Computed values

When a-Ge<sub>0.07</sub>Te<sub>0.54</sub>S<sub>0.39</sub> is calculated with r2SCAN+rVV10 (remark: a learned potential made the glass), the constant-volume specific heat (harmonic approximation, 100 K) is 0.201 J/g·K, the constant-volume specific heat (harmonic approximation, 150 K) is 0.235 J/g·K, the constant-volume specific heat (harmonic approximation, 200 K) is 0.254 J/g·K, the constant-volume specific heat (harmonic approximation, 250 K) is 0.264 J/g·K, the constant-volume specific heat (harmonic approximation, 300 K) is 0.271 J/g·K and the constant-volume specific heat (harmonic approximation, 400 K) is 0.278 J/g·K.

We ran MACE-MPA-0 (machine-learned potential) on chalcopyrite cadmium germanium arsenide (I-42d, No. 122) and found that its mean atomic volume is 26.3 Å³ per atom.